formula; space group; theory; remark; result
TlBSe3; #9; r²SCAN+rVV10; -; "unit cell volume 480.6 Å³; number of atoms in the cell 20"
molybdenum difluoride dioxide; #63; r²SCAN+rVV10; -; "unit cell volume 252.4 Å³; number of atoms in the cell 20"
LiBaSbSe3; #55; r²SCAN+rVV10; -; unit cell volume (48 atoms) 1405 Å³
HgZnTe2; #186; PET-MAD-S 1.6 (machine-learned potential); -; unit cell volume (8 atoms) 255.3 Å³
Y2ScGaN4; Fmmm; PBEsol; -; "unit cell volume 794.7 Å³; number of formula units Z 8"
Na3SbS3; P213; r²SCAN+rVV10; -; "unit cell volume 633.9 Å³; number of atoms in the cell 28"
TiVSe2Te2; #6; PBE+D3(BJ); -; "unit cell volume (6 atoms) 133.1 Å³; volume per atom 22.18 Å³"
ScZr8; #191; r²SCAN; -; "unit cell volume (Z = 1) 207.8 Å³; volume per atom 23.09 Å³"
Tl4Cu3F12; Immm; r²SCAN; -; "unit cell volume 587.9 Å³; number of formula units Z 2; volume per atom 15.47 Å³"
Ag2CdIn2S5; #156; PBE+D3(BJ); -; unit cell volume (Z = 2) 509.9 Å³
CaPd2GeSi; #107; r²SCAN; -; "unit cell volume (Z = 2) 179.9 Å³; volume per atom 17.99 Å³"
Cs2MoO2S2; #15; LDA; doubtful: it relaxed to a cell whose proportions differ from the given one's by over 8%; "unit cell volume (28 atoms) 709.0 Å³; volume per atom 25.32 Å³"